r2SCAN+rVV10 with HSE06 band edges predicts that GaSb(110) on top of CdZnTe₂(100) [zincblende (110)], lattice match 2 (remark: not checked against measurements) has a VBO (GaSb relative to CdZnTe₂) of 0.74 eV and a CBO (GaSb relative to CdZnTe₂) of -0.18 eV.
r2SCAN+rVV10 with HSE06 band edges predicts that Fddd RuAl2(001) on P-3m1 SrMg2As2(10-11) has a VBO (RuAl₂ relative to SrMg₂As₂) of 1.78 eV and a CBO (RuAl₂ relative to SrMg₂As₂) of 0.51 eV.
r2SCAN+rVV10 with HSE06 band edges gives GaSb(110) on top of SnS(100) a VBO (GaSb relative to SnS) of 0.455 eV.
r2SCAN+rVV10 with HSE06 band edges gives Mg₂Si(111) on top of As₂Te₃(001) a VBO (Mg₂Si relative to As₂Te₃) of 0.17 eV and a CBO (Mg₂Si relative to As₂Te₃) of 0.04 eV.
r2SCAN+rVV10 with HSE06 band edges gives P42/mnm TiO2(110) on Cmc21 Ag2GeS3(010) a VBO (TiO₂ relative to Ag₂GeS₃) of -2.18 eV and a CBO (TiO₂ relative to Ag₂GeS₃) of -0.425 eV.
r2SCAN+rVV10 with HSE06 band edges gives MgI₂(0001) on top of YScO₃(110) a VBO (MgI₂ relative to YScO₃) of -0.76 eV and a CBO (MgI₂ relative to YScO₃) of -2.93 eV.
r2SCAN+rVV10 with HSE06 band edges predicts that MgSiAs₂(100) on top of K₂PdCl₆(111) has a VBO (MgSiAs₂ relative to K₂PdCl₆) of 1.56 eV and a CBO (MgSiAs₂ relative to K₂PdCl₆) of 1.18 eV.
r2SCAN+rVV10 with HSE06 band edges gives P-3m1 SrMg2As2(0001) on Fd-3m Ge(111) a VBO (SrMg₂As₂ relative to Ge) of -0.939 eV and a CBO (SrMg₂As₂ relative to Ge) of 0.249 eV.
r2SCAN+rVV10 with HSE06 band edges predicts that SrSe(100) on top of Mg₃Nb₆O₁₁(01-12) has a VBO (SrSe relative to Mg₃Nb₆O₁₁) of -2.14 eV and a CBO (SrSe relative to Mg₃Nb₆O₁₁) of -0.38 eV.
r2SCAN+rVV10 with HSE06 band edges gives GaAs(100) on top of Cu₂CdGeSe₄(001) a VBO (GaAs relative to Cu₂CdGeSe₄) of 0.96 eV and a CBO (GaAs relative to Cu₂CdGeSe₄) of 1.43 eV.
r2SCAN+rVV10 with HSE06 band edges gives Fd-3m Ge(110) on F-43m AlP(110) a VBO (Ge relative to AlP) of 1.96 eV.
hybrid DFT (HSE06) gives I-42d AgGaS2(110) on F-43m GaP(110) (remark: this method missed its lab check) a VBO (AgGaS₂ relative to GaP) of -0.32 eV and a CBO (AgGaS₂ relative to GaP) of -0.26 eV.
r2SCAN+rVV10 with HSE06 band edges predicts that ZnCl₂(010) on top of LiRhO₂(10-14) has a VBO (ZnCl₂ relative to LiRhO₂) of -2.00 eV and a CBO (ZnCl₂ relative to LiRhO₂) of 0.184 eV.
r2SCAN+rVV10 with HSE06 band edges gives TiO₂(112) [I4₁/amd] on top of ThOS(001) a VBO (TiO₂ relative to ThOS) of -2.05 eV and a CBO (TiO₂ relative to ThOS) of -0.31 eV.
r2SCAN+rVV10 with HSE06 band edges gives PbBrF(001) on top of Ge(110), lattice match 2 a VBO (PbBrF relative to Ge) of -3.11 eV and a CBO (PbBrF relative to Ge) of -0.519 eV.
r2SCAN+rVV10 with HSE06 band edges predicts that BiInO₃(100) on top of KZnF₃(110) has a VBO (BiInO₃ relative to KZnF₃) of 1.82 eV.
r2SCAN+rVV10 with HSE06 band edges predicts that AlInP₂(001) [zincblende (100)] on top of CuScO₂(11-22), lattice match 4 has a VBO (AlInP₂ relative to CuScO₂) of 0.669 eV and a CBO (AlInP₂ relative to CuScO₂) of -0.796 eV.
r2SCAN+rVV10 with HSE06 band edges predicts that Fm-3m Na2O(110) on Fm-3m PbS(100) has a VBO (Na₂O relative to PbS) of -1.91 eV and a CBO (Na₂O relative to PbS) of 1.24 eV.
r2SCAN+rVV10 with HSE06 band edges gives RbI(100) on top of MgTi₂O₅(110) a VBO (RbI relative to MgTi₂O₅) of 1.38 eV and a CBO (RbI relative to MgTi₂O₅) of 1.54 eV.
r2SCAN+rVV10 with HSE06 band edges predicts that Ag₂ZnSnS₄(001) on top of WS₂(0001) has a VBO (Ag₂ZnSnS₄ relative to WS₂) of 0.33 eV and a CBO (Ag₂ZnSnS₄ relative to WS₂) of 0.16 eV.
r2SCAN+rVV10 with HSE06 band edges gives Zn₂V₂O₇(021) on top of ZrS₂(0001) a VBO (Zn₂V₂O₇ relative to ZrS₂) of -2.02 eV and a CBO (Zn₂V₂O₇ relative to ZrS₂) of -0.240 eV.
r2SCAN+rVV10 with HSE06 band edges gives Cmcm DyCl3(001) on Pnnm OsSb2(010) (remark: 4f levels left out) a VBO (DyCl₃ relative to OsSb₂) of -2.81 eV and a CBO (DyCl₃ relative to OsSb₂) of 1.09 eV.
r2SCAN+rVV10 with HSE06 band edges gives cubic CdSe(110) on top of BaNb₂O₆(010) a VBO (CdSe relative to BaNb₂O₆) of 2.22 eV and a CBO (CdSe relative to BaNb₂O₆) of -0.73 eV.
r2SCAN+rVV10 with HSE06 band edges predicts that ZrSe₂(0001) on top of Mg₄Ta₂O₉(0001) has a VBO (ZrSe₂ relative to Mg₄Ta₂O₉) of 0.35 eV and a CBO (ZrSe₂ relative to Mg₄Ta₂O₉) of -4.69 eV.
r2SCAN+rVV10 with HSE06 band edges gives CaO(100) on top of YPtSb(100) a VBO (CaO relative to YPtSb) of -2.49 eV and a CBO (CaO relative to YPtSb) of 2.18 eV.
r2SCAN+rVV10 with HSE06 band edges predicts that NaCl(100) on top of AgAlSe₂(101) has a VBO (NaCl relative to AgAlSe₂) of -2.16 eV and a CBO (NaCl relative to AgAlSe₂) of 2.22 eV.
r2SCAN+rVV10 with HSE06 band edges predicts that Pnma SrZrO3(001) on Pnma LaYO3(100) has a VBO (SrZrO₃ relative to LaYO₃) of -0.504 eV and a CBO (SrZrO₃ relative to LaYO₃) of -1.56 eV.
r2SCAN+rVV10 with HSE06 band edges predicts that SiC(110) [F-43m] on top of Y₂O₃(110) has a VBO (SiC relative to Y₂O₃) of 2.31 eV and a CBO (SiC relative to Y₂O₃) of -1.15 eV.
r2SCAN+rVV10 with HSE06 band edges predicts that Ag₂ZnSnS₄(001) on top of K₂O(111) has a VBO (Ag₂ZnSnS₄ relative to K₂O) of -0.57 eV and a CBO (Ag₂ZnSnS₄ relative to K₂O) of -2.46 eV.
r2SCAN+rVV10 with HSE06 band edges predicts that P63mc AlN(0001)A on Imma Zn2SnO4(101) [spinel (111)] has a VBO (AlN relative to Zn₂SnO₄) of 1.36 eV and a CBO (AlN relative to Zn₂SnO₄) of 4.19 eV.
r2SCAN+rVV10 with HSE06 band edges gives SrZn₂P₂(10-11) on top of AgAlS₂(110) a VBO (SrZn₂P₂ relative to AgAlS₂) of 1.77 eV and a CBO (SrZn₂P₂ relative to AgAlS₂) of 0.0231 eV.
r2SCAN+rVV10 with HSE06 band edges predicts that Si₂N₂O(110) on top of Ba₂ZrO₄(110) has a VBO (Si₂N₂O relative to Ba₂ZrO₄) of 0.373 eV and a CBO (Si₂N₂O relative to Ba₂ZrO₄) of 2.41 eV.